First-principles data

Measurements on TiRh3 (Pm-3m) find a = 3.821 Å (AuCu3 type). L12 TiRh3 was studied in PBE, where its lattice parameter a equals 3.848 Å.

C12H10N2O5 (space group P-1, No. 2) was studied in r2SCAN+rVV10, where its atomic volume equals 9.4 Å³/atom.